Simulation summary

We ran rVV10 on ordered ZrS$_{0.5}$Se$_{0.5}$Te (space group P3m1, No. 156) and found that its unit cell volume is 168.0 Å³ and its number of atoms in the cell is 6.
We ran r²SCAN on NiCu$_{2}$ (space group C2/m, No. 12) and found that its unit cell volume (Z = 4) is 132.5 Å³.
When diamond cubic tin is calculated with r2SCAN+D4, the unit cell volume (8 atoms) is 280.2 Å³.
When CsTi$_{2}$Te$_{3}$ (space group Cmcm, No. 63) is calculated with r²SCAN, the unit cell volume (24 atoms) is 909.6 Å³.